{"compound": "wurtzite-stannite Ag2ZnSiS4", "method": "r2SCAN meta-GGA", "piezoelectric stress coefficient e33 maximized over crystal orientation [C/m²]": 0.33, "largest longitudinal piezoelectric modulus d [pC/N]": 6.7, "maximum shear piezoelectric coefficient d [pC/N]": 14.6, "magnitude of the hydrostatic piezoelectric strain constant [pC/N]": 0.2, "maximum longitudinal piezoelectric voltage coefficient [mV m/N]": 88.6, "maximum k_t² [%]": 1.1}
{"compound": "monoclinic C2H13B11KNO", "space_group": "C2/m", "method": "r2SCAN+rVV10", "average self-force constant of K [N/m]": 27, "average self-force constant of B [N/m]": 453, "average self-force constant of C [N/m]": 736, "average self-force constant of O [N/m]": 443, "average self-force constant of N [N/m]": 795, "average self-force constant of H [N/m]": 168}
{"compound": "tetragonal Hf4FeAl", "space_group": "P4/mcc", "method": "r2SCAN meta-GGA", "reflectivity for light of wavelength 450 nm [%]": 46, "reflectivity for light of wavelength 550 nm [%]": 48, "reflectivity for light of wavelength 633 nm [%]": 51, "reflectivity for light of wavelength 650 nm [%]": 52}
{"compound": "tetragonal Sc5CoRu4", "space_group": "P4/mmm", "method": "r2SCAN meta-GGA", "position of the reflectivity dip [nm]": 640, "reflectivity at the dip wavelength [%]": 37}
{"compound": "Heusler Ru2VGa", "method": "r2SCAN meta-GGA", "maximum phonon energy [meV]": 40}
{"compound": "monoclinic LiFeSi", "space_group": "P21/m", "method": "r2SCAN meta-GGA", "modulus of elasticity in shear [GPa]": 43, "elastic modulus (E) [GPa]": 103}
{"compound": "monoclinic C6H6OS4", "space_group": "Cc", "method": "r2SCAN+rVV10", "first-neighbor distance r(C–H) [angstrom]": 1.09, "first-neighbor distance r(C–O) [angstrom]": 1.21, "C–C nearest-neighbor distance [angstrom]": 1.36, "first-neighbor distance r(C–S) [angstrom]": 1.74}
{"compound": "InP3 on AlGaN2(0001)", "method": "r2SCAN with HSE06 band edges", "remark": "this method failed its lab check", "Ec − EF at the interface [eV]": 0.82, "EF − Ev at the interface [eV]": 3.36}
{"compound": "tetragonal Ti5NbAl2", "space_group": "I4/mmm", "method": "r2SCAN meta-GGA", "magnitude of the Al quadrupole coupling constant [MHz]": 5.65, "highest nuclear quadrupole resonance frequency of aluminum [MHz]": 1.70}
{"compound": "monoclinic Co2PoO3Cl2", "space_group": "P21/m", "method": "r2SCAN+U+rVV10", "hole DOS effective mass [mₑ]": 5.5, "Nv at 300 K [per cm³]": 3.3e+20, "splitting between the top valence band and the next same-spin band [eV]": 0.00}
{"compound": "HfPdCu4", "space_group": "F-43m", "method": "r2SCAN meta-GGA", "E_f [eV/atom]": -0.33}
{"compound": "tetragonal MgP2", "space_group": "P43212", "system": "(001) surface plane, outermost layer Mg, subsurface P", "method": "r2SCAN meta-GGA", "surface energy γ [J m⁻²]": 0.55}
{"compound": "orthorhombic La4O4Se3", "space_group": "Amm2", "method": "r2SCAN meta-GGA", "calculated band gap of the nonpolar reference structure [eV]": 1.52}
{"compound": "Hf4BSe5", "space_group": "C2/m", "method": "r2SCAN meta-GGA", "E_f [eV/atom]": -1.37}
{"compound": "hexagonal CeIr3B2", "space_group": "P6/mmm", "method": "r2SCAN meta-GGA", "E_f [eV/atom]": -0.75}
{"compound": "InAlBP3", "space_group": "Pmn21", "method": "B1WC", "calculated band gap [eV]": 1.31}
{"compound": "monoclinic C4H6NiO6", "space_group": "P21/c", "method": "r2SCAN+U+rVV10 shifted to the HSE06 gap", "refractive index along the a axis at 589 nm": 1.63, "refractive index at 589 nm for light polarized along b": 1.65, "n(589 nm, E ⊥ ab)": 1.68}
{"compound": "La2Cu4ZnGa3", "space_group": "P-4m2", "method": "r2SCAN meta-GGA", "mean Bader charge on lanthanum atoms [e]": 1.53, "mean Bader charge on copper atoms [e]": -0.52, "mean Bader charge on zinc atoms [e]": -0.10, "mean Bader charge on gallium atoms [e]": -0.29}
{"compound": "hexagonal HfRuGe", "space_group": "P-62m", "method": "r2SCAN meta-GGA", "modulus of elasticity in shear [GPa]": 102, "elastic modulus (E) [GPa]": 261, "Poisson ratio": 0.29, "density ρ [g/cm3]": 12, "incompressibility K [GPa]": 203, "universal anisotropy index (5G_V/GR + KV/KR − 6)": 0.04}
{"compound": "orthorhombic CoPd2Pt5", "space_group": "Fmmm", "method": "r2SCAN meta-GGA", "Pt–Pt nearest-neighbor distance [angstrom]": 2.72, "first-neighbor distance r(Co–Pt) [angstrom]": 2.74, "Pd–Pd nearest-neighbor distance [angstrom]": 2.75}
{"compound": "CaPbTl2Se2I2", "space_group": "R3m", "method": "r2SCAN+rVV10", "CBM effective mass [mₑ]": 0.57}
{"compound": "alpha-cristobalite SiO2", "space_group": "P41212", "system": "Fe substituting for Si, 6.25% Fe", "method": "DSH", "remark": "doubtful", "calculated largest energy gap near the Fermi level [eV]": 5.471, "experiment": "undoped SiO2 (quartz, P3121): band gap 9.0 eV (approximate)"}
{"compound": "trigonal TaNb2Fe8Al", "space_group": "P3m1", "method": "r2SCAN meta-GGA", "Ta magnetic moment [μ_B]": -0.38, "Al magnetic moment [μ_B]": -0.11}
{"compound": "orthorhombic ordered Hf0.5Ti0.5O2", "space_group": "P21212", "system": "calculated at 300 K", "method": "r2SCAN meta-GGA", "cubic anharmonicity of the forces at classical thermal amplitudes as a percentage of the harmonic term": 14, "% of heat-carrying phonon scattering from 4ph processes": 7, "Wigner coherence term as a percentage of total κL": 11}